Computed values

* ZnCu2SiTe2S2 [C2, No. 5], vacancy on the Zn sublattice (V_{Zn}), growth conditions giving the lowest defect formation energy: r2SCAN with HSE06 band edges defect formation energy at mid-gap 0.34 eV
* BeMgSi2P4 [I-4, No. 82], Al-on-Mg substitution (Al_{Mg}), growth conditions giving the lowest defect formation energy: r2SCAN with HSE06 band edges defect formation energy at mid-gap -0.58 eV
* Mg2SrSb2 [P-3m1, No. 164], La-on-Sr substitution (La_{Sr}), growth conditions giving the lowest defect formation energy: r2SCAN+rVV10 with HSE06 band edges defect formation energy at mid-gap -0.36 eV
* stannite SnCdCu2Se4 [I-42m, No. 121], vacancy on the Se sublattice (V_{Se}), growth conditions giving the lowest defect formation energy: r2SCAN with HSE06 band edges (remark: further charges may be stable) defect formation energy at mid-gap 1.23 eV
* RhSbAs [P21/c, No. 14], O-on-As substitution (O_{As}), growth conditions giving the lowest defect formation energy: r2SCAN with HSE06 band edges (remark: further charges may be stable) defect formation energy at mid-gap 1.85 eV
* CuLaOSe [P4/nmm, No. 129], Se-on-O antisite defect (Se_{O}), growth conditions giving the lowest defect formation energy: r2SCAN with HSE06 band edges defect formation energy at mid-gap 3.06 eV
* Lu2O4 [C2/m, No. 12], F-on-O substitution (F_{O}), Wyckoff position 4i (0.15, 0, 0.85), chemical potentials set by the decomposition products: r2SCAN with HSE06 band edges defect formation energy at mid-gap 0.24 eV
* tetragonal As2O5, interstitial Li (Li_{i}), chemical potentials set by the host's decomposition products: r2SCAN with HSE06 band edges (remark: further charges may be stable) defect formation energy at mid-gap -0.31 eV
* CuP2Se [Pbca, No. 61], As-on-Se substitution (As_{Se}), growth conditions giving the lowest defect formation energy: r2SCAN+rVV10 with HSE06 band edges defect formation energy at mid-gap 1.04 eV
* BeHgS2 [I-42d, No. 122], S-on-Hg antisite defect (S_{Hg}), growth conditions giving the lowest defect formation energy: r2SCAN with HSE06 band edges defect formation energy at mid-gap 1.66 eV
* Si, interstitial Ag (Ag_{i}), growth conditions giving the lowest defect formation energy: r2SCAN with HSE06 band edges defect formation energy at mid-gap 2.42 eV
* CuAgS [Cmcm, No. 63], P-on-S substitution (P_{S}), growth conditions giving the lowest defect formation energy: r2SCAN with HSE06 band edges defect formation energy at mid-gap 1.01 eV
* BiIn2Se4 [P4/nnc], Br on Se's site, in the growth that favours it most: r2SCAN+rVV10 with HSE06 band edges (remark: further charges may be stable) defect formation energy at mid-gap 0.55 eV
* chalcopyrite AlCuS2, vacancy on the S sublattice (V_{S}), growth conditions giving the lowest defect formation energy: r2SCAN with HSE06 band edges defect formation energy at mid-gap 2.21 eV
* BiSiTe3 [R-3, No. 148], vacancy on the Si sublattice (V_{Si}), growth conditions giving the lowest defect formation energy: r2SCAN+rVV10 with HSE06 band edges (remark: further charges may be stable) defect formation energy at mid-gap 0.52 eV
* alpha-Sb2Te3, N-on-Te substitution (N_{Te}), Wyckoff 6c, x = 0, y = 0, z = 0.21, in the chemical potential limit that most favors the defect: r2SCAN+rVV10 with HSE06 band edges defect formation energy at mid-gap 2.56 eV